DFT results

Q: What does WC give for intermetallic Mn3Fe3PtCo (P4mm, no. 99) (remark: another spin order may be lower)?
A: The total spin moment is 19.33 μB/formula unit.

Task: estimate the DFT (r2SCAN) result for Mg3LaMn4O12 (Im-3) (remark: another spin order may be lower).
Answer: total spin moment 13.0 μB/formula unit

Task: estimate the r2SCAN+rVV10 result for ClO3ScSr2 (P4/nmm, no. 129).
Answer: total spin moment 0.00 μB/formula unit

Q: What does DFT (r2SCAN) give for PbCu12Be5Ge6Se24 (C2)?
A: The total spin moment is 0.00 μB/formula unit.

Task: estimate the DFT (PBE) result for intermetallic TiCo (Pm-3m, no. 221) (remark: not the ground state; doubtful).
Answer: total spin moment 0.79 μB/formula unit

Q: What does WC give for intermetallic Cr2IrAu5 (I4/mmm, no. 139) (remark: another spin order may be lower)?
A: The total spin moment is 7.91 μB/formula unit.

Task: estimate the r2SCAN+rVV10 result for Au(AsF6)F (P21/c).
Answer: total spin moment 0.00 μB/formula unit

Task: estimate the DFT (PBEsol) result for Ti2Nb2As3 (I213).
Answer: total spin moment 0.00 μB/formula unit

Q: What does WC give for chromium telluride (Cr2Te3) (R-3, no. 148)?
A: The total spin moment is 0.10 μB/formula unit.

Task: estimate the DFT (r2SCAN) result for Ni2AlFe (P4/mmm) (remark: another spin order may be lower).
Answer: total spin moment 3.93 μB/formula unit

Task: estimate the mBEEF result for intermetallic Pd3Co (P63/mmc, no. 194).
Answer: total spin moment 3.17 μB/formula unit

Q: What does r2SCAN+rVV10 give for Ba3Pb6Se7Te2 (P-31m, no. 162)?
A: The total spin moment is 0.00 μB/formula unit.